Task: estimate the DFT (PBEsol) result for TiHfMgO$_{5}$ (space group Cmc2$_{1}$).
Answer: cell volume (Z = 4) 390.2 Å³ and volume per atom 12.19 Å³

Task: estimate the r2SCAN meta-GGA result for Li6LaSc (space group P4/mmm).
Answer: unit-cell volume (Z = 1) 183.6 Å³

Task: estimate the AM05 result for Cu$_{2}$NaBr$_{3}$ (space group Cmcm).
Answer: volume of the unit cell (Z = 4) 663.9 Å³

Task: estimate the r2SCAN+U result for layered LiCrO2 (space group R-3m).
Answer: volume of the conventional unit cell (hexagonal axes) 104.8 Å³ and number of atoms in the cell 12

Q: What does r2SCAN meta-GGA give for GeSiO$_{4}$ (space group Pmn2$_{1}$)?
A: The unit cell volume is 103.2 Å³ and the number of formula units Z is 2.

Q: What does r2SCAN meta-GGA give for Zn$_{2}$PdAu (space group Fm$\bar{3}$m)?
A: The unit-cell volume (16 atoms) is 235.5 Å³ and the volume per atom is 14.72 Å³.

Task: estimate the r2SCAN+rVV10 result for SbTe (space group Imm2).
Answer: conventional cell volume 269.4 Å³ and number of atoms in the cell 8

Q: What does DFT (PBEsol) give for VHfSi$_{4}$ (space group Amm2)?
A: The unit cell volume is 173.6 Å³ and the number of atoms in the cell is 12.